First-principles data

In experiments on Ta2O5 (phase not stated), the refractive index is 2.24 (single crystal, at 514.5 nm) and the electronic permittivity is 4.84 (refractive index squared). Within r²SCAN shifted to the HSE06 gap, monoclinic Ta2O5 (tantala) in C2/m is found to have a long-wavelength refractive index of 2.08, an electronic part of the relative permittivity (εel) of 4.31, a refractive index at a wavelength of 589 nm of 2.13, a static electronic birefringence of 0.252, a double refraction for 589 nm light of 0.292 and a constringence of 25.
triclinic C12H9BrN2O2S in P-1 was studied in r²SCAN+rVV10 shifted to the HSE06 gap, where its long-wavelength refractive index equals 1.87, its electronic part of the relative permittivity (εel) equals 3.51, its refractive index at a wavelength of 589 nm equals 1.95, its static electronic birefringence equals 0.535, its double refraction for 589 nm light equals 0.647 and its constringence equals 14.
Tl4PuSe4 in C2/m was studied in r²SCAN+rVV10 shifted to the HSE06 gap, where its long-wavelength refractive index equals 3.23, its electronic part of the relative permittivity (εel) equals 10.4, its refractive index at a wavelength of 589 nm equals 3.42, its static electronic birefringence equals 0.132, its double refraction for 589 nm light equals 0.114 and its photon energy at which the direct absorption coefficient reaches 1 μm⁻¹ equals 1.04 eV.
Within r²SCAN+rVV10 shifted to the HSE06 gap, trigonal zinc manganese telluride (Zn2MnTe3) in P3m1 is found to have a long-wavelength refractive index of 2.67, an electronic part of the relative permittivity (εel) of 7.14, a refractive index at a wavelength of 589 nm of 2.95, a static electronic birefringence of 0.025, a double refraction for 589 nm light of 0.044 and a photon energy at which the direct absorption coefficient reaches 1 μm⁻¹ of 2.48 eV.
Na2Sc2TiSe6 in C2/m was studied in r²SCAN shifted to the HSE06 gap, where its long-wavelength refractive index equals 2.78, its electronic part of the relative permittivity (εel) equals 7.71, its refractive index at a wavelength of 589 nm equals 3.14, its static electronic birefringence equals 0.462, its double refraction for 589 nm light equals 0.304 and its photon energy at which the direct absorption coefficient reaches 1 μm⁻¹ equals 1.71 eV.
Within r²SCAN+U+rVV10 shifted to the HSE06 gap, triclinic rubidium copper nickel chloride (Rb2Cu2NiCl6) in P-1 is found to have a long-wavelength refractive index of 1.78, an electronic part of the relative permittivity (εel) of 3.18, a refractive index at a wavelength of 589 nm of 1.82, a static electronic birefringence of 0.078, a double refraction for 589 nm light of 0.097 and a constringence of 23.
Within r²SCAN shifted to the HSE06 gap, trigonal As2 K2 O6 Sn1 in P-3m1 is found to have a long-wavelength refractive index of 1.82, an electronic part of the relative permittivity (εel) of 3.31, a refractive index at a wavelength of 589 nm of 1.85, a static electronic birefringence of 0.093, a double refraction for 589 nm light of 0.104 and a constringence of 35.
Ra3(AsO4)2 in R-3m was studied in r²SCAN shifted to the HSE06 gap, where its long-wavelength refractive index equals 1.80, its electronic part of the relative permittivity (εel) equals 3.24, its refractive index at a wavelength of 589 nm equals 1.82, its static electronic birefringence equals 0.006, its double refraction for 589 nm light equals 0.006 and its constringence equals 56.
Within r²SCAN+rVV10 shifted to the HSE06 gap, C10H10O12Zn2 in P21/c is found to have a long-wavelength refractive index of 1.70, an electronic part of the relative permittivity (εel) of 2.87, a refractive index at a wavelength of 589 nm of 1.73, a static electronic birefringence of 0.220, a double refraction for 589 nm light of 0.248 and a constringence of 26.
trigonal Mg(NO3)2 (magnesium nitrate) in P-3m1 was studied in r²SCAN+rVV10 shifted to the HSE06 gap, where its long-wavelength refractive index equals 1.60, its electronic part of the relative permittivity (εel) equals 2.56, its refractive index at a wavelength of 589 nm equals 1.62, its static electronic birefringence equals 0.343, its double refraction for 589 nm light equals 0.369 and its constringence equals 36.
Y2VO4(PO4) in I-4m2 was studied in r²SCAN shifted to the HSE06 gap, where its long-wavelength refractive index equals 1.88, its electronic part of the relative permittivity (εel) equals 3.54, its refractive index at a wavelength of 589 nm equals 1.92, its static electronic birefringence equals 0.134, its double refraction for 589 nm light equals 0.145 and its constringence equals 37.
triclinic lead beryllium chromium fluoride (PbBeCrF6) in P1 was studied in r²SCAN+U shifted to the HSE06 gap, where its long-wavelength refractive index equals 1.58, its electronic part of the relative permittivity (εel) equals 2.50, its refractive index at a wavelength of 589 nm equals 1.60, its static electronic birefringence equals 0.005, its double refraction for 589 nm light equals 0.009 and its constringence equals 44.
Within r²SCAN+U shifted to the HSE06 gap, triclinic KMn(HSO4)(SO4)·2H2O in P1 is found to have a long-wavelength refractive index of 1.54, an electronic part of the relative permittivity (εel) of 2.38, a refractive index at a wavelength of 589 nm of 1.55, a static electronic birefringence of 0.027, a double refraction for 589 nm light of 0.027 and a constringence of 79.
monoclinic F1 La2 O5 Sb1 in P21/c was studied in r²SCAN shifted to the HSE06 gap, where its long-wavelength refractive index equals 1.96, its electronic part of the relative permittivity (εel) equals 3.83, its refractive index at a wavelength of 589 nm equals 1.99, its static electronic birefringence equals 0.024, its double refraction for 589 nm light equals 0.026 and its constringence equals 45.
triclinic C28H36N2 in P-1 was studied in r²SCAN+rVV10 shifted to the HSE06 gap, where its long-wavelength refractive index equals 1.68, its electronic part of the relative permittivity (εel) equals 2.82, its refractive index at a wavelength of 589 nm equals 1.71, its static electronic birefringence equals 0.201, its double refraction for 589 nm light equals 0.221 and its constringence equals 33.
As measured, CaZrO3 (orthorhombic perovskite, Pnma) has a refractive index of 2.06 (at 589 nm, greatest principal value). Within r²SCAN shifted to the HSE06 gap, orthorhombic CaZrO3 (calcium zirconate) in Cmcm is found to have a long-wavelength refractive index of 2.00, an electronic part of the relative permittivity (εel) of 3.99, a refractive index at a wavelength of 589 nm of 2.03, a static electronic birefringence of 0.096, a double refraction for 589 nm light of 0.104 and a constringence of 38.